DFT results

CaMg2Sb2(0001)/InSb(111)A interface by r2SCAN+rVV10 with HSE06 band edges → valence offset (film less substrate) 0.0899 eV
BaO(100)/CaGa2As2(10-14) interface by r2SCAN+rVV10 with HSE06 band edges → valence offset (film less substrate) -3.46 eV, conduction offset (film less substrate) -0.635 eV
monoclinic HfZrO4(10-2) [ferroelectric hafnia (210)]/hexagonal GaN(11-20) interface by r2SCAN+rVV10 with HSE06 band edges → valence offset (film less substrate) -1.45 eV, conduction offset (film less substrate) 1.07 eV
SrSnO3(010)/Sr2TiO4(001) interface by r2SCAN+rVV10 with HSE06 band edges → valence offset (film less substrate) 0.0479 eV, conduction offset (film less substrate) 0.0871 eV
P21/c Ba2TiO4(010) on P63mc ZnO(10-10) by r2SCAN+rVV10 with HSE06 band edges → valence offset (film less substrate) 0.239 eV, conduction offset (film less substrate) 3.48 eV
Sb2S3(100)/NaHoS2(10-14) interface by r2SCAN+rVV10 with HSE06 band edges (remark: 4f levels left out) → valence offset (film less substrate) -0.07 eV, conduction offset (film less substrate) -1.40 eV
Ga2AsP(100) [zincblende (110)]/CuInS2(110) interface by r2SCAN+rVV10 with dielectric-dependent hybrid r2SCAN band edges (remark: not checked against measurements) → valence offset (film less substrate) 0.22 eV, conduction offset (film less substrate) 0.91 eV
AlInAs2(100) [zincblende (110)]/Ge(110) interface by r2SCAN+rVV10 with dielectric-dependent hybrid r2SCAN band edges (remark: not checked against measurements) → valence offset (film less substrate) -0.87 eV, conduction offset (film less substrate) 0.11 eV
Fm-3m SrF2(111) on Pm-3m BaSnO3(100), fit 3 by r2SCAN+rVV10 with HSE06 band edges → valence offset (film less substrate) -2.91 eV, conduction offset (film less substrate) 3.58 eV
Li2O(111)/hexagonal CuAlO2(10-10) interface by r2SCAN+rVV10 with HSE06 band edges → valence offset (film less substrate) 0.94 eV, conduction offset (film less substrate) 4.11 eV
Cu3VS4(110)/Ca2Nb2O7(110) interface by r2SCAN+rVV10 with HSE06 band edges → valence offset (film less substrate) 1.42 eV, conduction offset (film less substrate) 0.50 eV
InP(111)A/Na3As(0001) interface, fit 2 by r2SCAN+rVV10 with HSE06 band edges → valence offset (film less substrate) 0.0199 eV, conduction offset (film less substrate) 0.685 eV